Simulation summary

## Pnma SrCaSi(100) on I41/amd TbPO4(110)
r²SCAN+rVV10 with HSE06 band edges results
remark: 4f levels left out
valence band offset Ev(SrCaSi) − Ev(TbPO4): 5.71 eV
conduction band offset Ec(SrCaSi) − Ec(TbPO4): -1.36 eV

## In3GaAl3P7 in R3m
r2SCAN results
remark: doubtful
conduction-band effective mass: 0.17 m_0

## a-Hf-Zr-Al-La-O (cation ratio Hf:Zr:Al:La = 54:26:15:5)
r²SCAN+rVV10 results
remark: a learned potential made the glass; this method failed its lab check; its conductivities tend to be low
harmonic (Allen-Feldman) thermal conductivity at 100 K: 0.408 W/m-K
harmonic (Allen-Feldman) thermal conductivity at 150 K: 0.574 W/m-K
harmonic (Allen-Feldman) thermal conductivity at 200 K: 0.700 W/m-K
harmonic (Allen-Feldman) thermal conductivity at 250 K: 0.791 W/m-K
harmonic (Allen-Feldman) thermal conductivity at 400 K: 0.940 W/m-K
harmonic (Allen-Feldman) thermal conductivity at 500 K: 0.987 W/m-K

## trigonal Bi2Hf3P2Zr in P3m1
PBEsol results
electronic density of states near the Fermi level (within about 0.2 eV): 0.267 states/eV per atom
modulus of rigidity (Hill average): 68.03 GPa
Young's modulus E in the Hill approximation: 171.8 GPa
elastic constant C11: 179.8 GPa
elastic constant C12: 79.00 GPa
elastic constant C13: 94.36 GPa

## tetragonal CuHfPdSi2 in I-4m2
r2SCAN results
reflectivity (450 nm): 50 %
reflectivity (550 nm): 52 %
reflectivity (633 nm): 50 %
reflectivity (650 nm): 48 %

## monoclinic SSc4Se5 in C2/m
r2SCAN results
remark: may be too low, without LO-TO splitting
phonon cutoff frequency: 324 cm^-1

## Nd3Ag4Sn4 in Immm
r2SCAN results
Sn 5p electron count per atom (filled states): 3.2
normalized first moment of the occupied Sn 5p projected density of states about EF: -2.37 eV

## monoclinic La4N2STe2 in C2/m
r²SCAN+rVV10 results
VB1–VB2 splitting: 0.30 eV

## Sr0.375Ca0.625V3O7 in Pnma, configurationally random alloy
r²SCAN+U results
E_mix: 2.6 meV per atom
regular-solution interaction parameter: 0.124 eV per shared site
net spin magnetic moment per atom: 0.00 μB/atom
mass density: 3.68 g/cc
excess volume relative to Vegard's law: -0.4 %

## Ba5AuIn4 in P4/mmm
r2SCAN results
In 5p electron count per atom (filled states): 2.6
normalized first moment of the occupied In 5p projected density of states about EF: -1.00 eV

## monoclinic BiSc6Se3 in P21/m, (010) face, t_film = 7.7 Å
optB88-vdW results
remark: doubtful: it includes the strain energy of another functional's geometry
specific surface energy: 1.04 J/m2

## orthorhombic CdHg3STe3 in Amm2
r2SCAN results
atomic volume: 32.9 Å3/atom